| crystal | space group | functional | result |
|---|---|---|---|
| La8IrAu2C | P-1 | r²SCAN | plasma frequency 1.84 eV; rms Fermi velocity 2.13 ×10⁵ m/s; resistivity times mean free path 33.2 ×10⁻¹⁶ Ω m²; lowest plasma frequency 1.75 eV; highest plasma frequency 1.93 eV; resistivity times mean free path along best axis 30.9 ×10⁻¹⁶ Ω m² |
| monoclinic V2Pd5Pt5 | C2/m | r²SCAN | plasma frequency 2.27 eV; rms Fermi velocity 1.69 ×10⁵ m/s; resistivity times mean free path 18.2 ×10⁻¹⁶ Ω m²; lowest plasma frequency 1.97 eV; highest plasma frequency 2.49 eV; resistivity times mean free path along best axis 16.1 ×10⁻¹⁶ Ω m² |
| cubic Y12Pd6In | Im-3 | r²SCAN | plasma frequency 1.32 eV; rms Fermi velocity 1.46 ×10⁵ m/s; resistivity times mean free path 43.1 ×10⁻¹⁶ Ω m² |
| hexagonal La7Rh5In6Ge3 | P-6 | r²SCAN | plasma frequency 1.65 eV; rms Fermi velocity 1.83 ×10⁵ m/s; resistivity times mean free path 35.9 ×10⁻¹⁶ Ω m²; lowest plasma frequency 1.24 eV; highest plasma frequency 2.25 eV; resistivity times mean free path along best axis 18.8 ×10⁻¹⁶ Ω m² |
| LaIrP | P213 | r²SCAN | plasma frequency 1.57 eV; rms Fermi velocity 2.12 ×10⁵ m/s; resistivity times mean free path 46.1 ×10⁻¹⁶ Ω m² |
| orthorhombic Mn5Rh6Sn | Immm | r²SCAN | plasma frequency 3.10 eV; rms Fermi velocity 3.61 ×10⁵ m/s; resistivity times mean free path 20.4 ×10⁻¹⁶ Ω m²; lowest plasma frequency 1.80 eV; highest plasma frequency 3.85 eV; resistivity times mean free path along best axis 14.8 ×10⁻¹⁶ Ω m² |
| cubic YRh2Ga | Fm-3m | r²SCAN | plasma frequency 2.66 eV; rms Fermi velocity 5.39 ×10⁵ m/s; resistivity times mean free path 42.6 ×10⁻¹⁶ Ω m² |
| tetragonal Hf5MoRu4 | P4/mmm | r²SCAN | plasma frequency 4.47 eV; rms Fermi velocity 5.38 ×10⁵ m/s; resistivity times mean free path 14.8 ×10⁻¹⁶ Ω m²; lowest plasma frequency 3.25 eV; highest plasma frequency 4.96 eV; resistivity times mean free path along best axis 11.7 ×10⁻¹⁶ Ω m² |